DFT results

Task: estimate the r2SCAN result for Ce3PdIn11 in P4/mmm, no. 123.
Answer: cohesive energy 3.38 eV/atom and density 7.88 g/cm³

Task: estimate the r2SCAN result for TaNb3S6 in P6322.
Answer: cohesive energy 5.78 eV/atom, density 5.90 g/cm³ and formation energy with spin-orbit coupling -1.278 eV/atom

Task: estimate the r2SCAN result for Cs2AcPu3O12 in C2/m.
Answer: cohesive energy 5.45 eV/atom, density 7.40 g/cm³ and formation energy with spin-orbit coupling -2.827 eV/atom

Q: What does r²SCAN+rVV10 give for Ba6PN2 in C2/m?
A: The cohesive energy is 3.66 eV/atom and the density is 4.15 g/cm³.

Task: estimate the r²SCAN+rVV10 result for Na2UGeSe4 in P2/m, no. 10.
Answer: cohesive energy 4.07 eV/atom, density 5.59 g/cm³ and formation energy with spin-orbit coupling -1.169 eV/atom

Q: What does r2SCAN give for ScP5 in P21/m?
A: The cohesive energy is 4.03 eV/atom and the density is 2.95 g/cm³.

Task: estimate the r2SCAN result for Sr6CaMg2 in C2/m, no. 12.
Answer: cohesive energy 1.79 eV/atom and density 2.44 g/cm³

Task: estimate the r²SCAN+rVV10 result for K3AcNp2Te6 in C2/m.
Answer: cohesive energy 4.16 eV/atom and density 5.74 g/cm³

Q: What does r²SCAN+rVV10 give for RbLiNp2Te4 in Cmcm, no. 63?
A: The cohesive energy is 4.14 eV/atom, the density is 6.46 g/cm³ and the formation energy with spin-orbit coupling is -1.251 eV/atom.

Q: What does r2SCAN give for Y8PdAu2 in C2/m?
A: The cohesive energy is 4.49 eV/atom, the density is 6.71 g/cm³ and the formation energy with spin-orbit coupling is -0.520 eV/atom.

Task: estimate the r²SCAN+rVV10 result for LiBr3 in R-3m, no. 166.
Answer: cohesive energy 2.35 eV/atom and density 3.71 g/cm³

Task: estimate the r2SCAN result for Zr2FePdBi2 in I-42d, no. 122.
Answer: cohesive energy 4.53 eV/atom, density 9.96 g/cm³ and formation energy with spin-orbit coupling -0.366 eV/atom

Task: estimate the r2SCAN result for 6H-silicon carbide.
Answer: cohesive energy 6.44 eV/atom and density 3.22 g/cm³
Experiment gives it a cohesive energy of 6.34 eV per atom (6H) and a density of 3.2 g/cm³ (α (6H)).

Task: estimate the r2SCAN result for CeLuCu2O2Te2 in P4mm, no. 99.
Answer: cohesive energy 5.24 eV/atom, density 7.98 g/cm³ and formation energy with spin-orbit coupling -1.945 eV/atom